Crystal & Space group & Functional & Energy above hull [meV/atom] & Cohesive energy [eV/atom] & Density [g/cm³] & Formation energy with spin-orbit coupling [eV/atom] \\
\hline
PuScKCl6 & P-31c & r²SCAN+rVV10 & 41 & 4.26 & 3.35 & -2.375 \\